First-principles data

r²SCAN gives orthorhombic La₂MgSe₅Zn (#36) a closest Zn–Se contact distance of 2.41 Å, a closest Mg–Se contact distance of 2.66 Å and a closest La–Se contact distance of 3.02 Å.
r²SCAN gives rhombohedral AlFe₈Nb₃ (#160) a distance between nearest iron atoms of 2.40 Å, a closest Nb–Fe contact distance of 2.79 Å and a closest Fe–Al contact distance of 2.81 Å.
r²SCAN predicts that Ca2Ag2Ge (C2/m) has a closest Ag–Ge contact distance of 2.61 Å, a closest Ca–Ag contact distance of 3.11 Å and a closest Ca–Ge contact distance of 3.11 Å.
r²SCAN predicts that Ti6RhGa (Amm2) has a closest Ti–Rh contact distance of 2.68 Å, a distance between nearest titanium atoms of 2.71 Å and a closest Ti–Ga contact distance of 2.72 Å.
r2SCAN+U predicts that SnWF5 (C2/c) has a closest W–F contact distance of 2.07 Å and a closest Sn–F contact distance of 2.16 Å.
r2SCAN+rVV10 predicts that KBaAg2Te4 (I4mm) has a closest Ag–Te contact distance of 2.83 Å, a distance between nearest tellurium atoms of 3.20 Å, a closest Ba–Te contact distance of 3.45 Å and a closest K–Te contact distance of 3.50 Å.
r2SCAN+rVV10 gives Cs2AgInCl6 double perovskite (Fm-3m) a closest In–Cl contact distance of 2.53 Å, a closest Ag–Cl contact distance of 2.69 Å and a closest Cs–Cl contact distance of 3.69 Å.
r2SCAN+U+rVV10 gives triclinic Br₆CoCuRb₂ (#2) a closest Cu–Br contact distance of 2.44 Å, a closest Co–Br contact distance of 2.49 Å and a closest Rb–Br contact distance of 3.46 Å.
r²SCAN predicts that tetragonal ClF₅Rb₂Re (#107) has a closest Re–F contact distance of 1.95 Å, a closest Re–Cl contact distance of 2.35 Å and a closest Rb–F contact distance of 3.12 Å.
r2SCAN+U gives Ba2Cu(OH)6 (P21/c) a closest O–H contact distance of 0.97 Å, a closest Cu–O contact distance of 1.96 Å and a closest Ba–O contact distance of 2.66 Å.
r²SCAN gives rhombohedral HoLiS₂ (#166) a closest Ho–S contact distance of 2.72 Å and a closest Li–S contact distance of 2.73 Å.
r²SCAN predicts that tetragonal Nb₈Ru (#139) has a closest Nb–Ru contact distance of 2.78 Å and a distance between nearest niobium atoms of 2.81 Å.
r2SCAN+U+rVV10 gives Na2PbMnBr6 (R3) a closest Mn–Br contact distance of 2.67 Å, a closest Na–Br contact distance of 2.86 Å and a closest Pb–Br contact distance of 2.96 Å.
r²SCAN predicts that D019 AlZr₃ has a distance between nearest zirconium atoms of 3.00 Å and a closest Zr–Al contact distance of 3.07 Å.
r2SCAN+rVV10 predicts that monoclinic Ag₂K₂Se₄Sn (#13) has a closest Sn–Se contact distance of 2.54 Å, a closest Ag–Se contact distance of 2.62 Å and a closest K–Se contact distance of 3.32 Å.
r²SCAN predicts that monoclinic Co₂Hf₄In₅ (#10) has a closest Hf–Co contact distance of 2.58 Å, a closest Co–In contact distance of 2.79 Å and a distance between nearest indium atoms of 2.97 Å.
r²SCAN predicts that orthorhombic Al₂Au₉Ca₃ (#71) has a closest Au–Al contact distance of 2.66 Å, a distance between nearest gold atoms of 2.72 Å and a closest Ca–Au contact distance of 3.12 Å.
r²SCAN predicts that orthorhombic Ca₂CuRh (#38) has a closest Rh–Cu contact distance of 2.44 Å, a closest Ca–Cu contact distance of 2.96 Å and a closest Ca–Rh contact distance of 2.96 Å.
r²SCAN gives cubic Ba₂IrLaO₆ (#225) a closest Ir–O contact distance of 1.96 Å, a closest La–O contact distance of 2.33 Å and a closest Ba–O contact distance of 3.04 Å.
r²SCAN predicts that KAgMgF4 (I4mm) has a closest Mg–F contact distance of 1.95 Å, a closest Ag–F contact distance of 2.41 Å and a closest K–F contact distance of 2.47 Å.
r2SCAN+rVV10 gives triclinic C₁₂H₁₂Br₂CuN₂O₃ (#2) a closest Cu–O contact distance of 1.90 Å.
r²SCAN gives orthorhombic Ba₃Pd₃Zn₂ (#63) a closest Pd–Zn contact distance of 2.62 Å and a closest Ba–Pd contact distance of 3.11 Å.
r²SCAN gives tetragonal AgCuHf (#129) a closest Hf–Cu contact distance of 2.65 Å and a distance between nearest silver atoms of 2.80 Å.
r2SCAN+rVV10 predicts that triclinic C₁₂H₁₂Eu₂O₁₆ (#2) has a closest H–O contact distance of 0.97 Å, a closest H–C contact distance of 1.08 Å, a closest C–O contact distance of 1.25 Å, a distance between nearest carbon atoms of 1.39 Å and a closest Eu–O contact distance of 2.37 Å.
r2SCAN+rVV10 predicts that rhombohedral PSnY₂ (#166) has a closest Y–P contact distance of 2.79 Å and a closest Y–Sn contact distance of 3.17 Å.
r²SCAN gives tetragonal Ag₈ScZn₄ (#139) a distance between nearest zinc atoms of 2.56 Å, a closest Ag–Zn contact distance of 2.66 Å and a closest Sc–Ag contact distance of 3.20 Å.
r²SCAN predicts that Cu5Sn4 (P21/c) has a distance between nearest copper atoms of 2.52 Å and a closest Cu–Sn contact distance of 2.62 Å.
r²SCAN gives tetragonal Cu₃Ga₄InSr₂ (#115) a closest Cu–Ga contact distance of 2.48 Å, a closest In–Ga contact distance of 2.68 Å and a closest Sr–Ga contact distance of 3.27 Å.
r²SCAN predicts that La2MoN4 (P21/c) has a closest Mo–N contact distance of 1.82 Å and a closest La–N contact distance of 2.38 Å.
r2SCAN+rVV10 gives monoclinic AuPS₂ (#6) a closest P–S contact distance of 2.00 Å and a closest Au–P contact distance of 2.26 Å.
r2SCAN+rVV10 gives orthorhombic CsNaP₃ (#69) a distance between nearest phosphorus atoms of 2.15 Å, a closest Na–P contact distance of 3.11 Å and a closest Cs–P contact distance of 3.55 Å.
r²SCAN gives orthorhombic BaGa₄O₈Pb (#44) a closest Ga–O contact distance of 1.84 Å, a closest Pb–O contact distance of 2.47 Å and a closest Ba–O contact distance of 2.78 Å.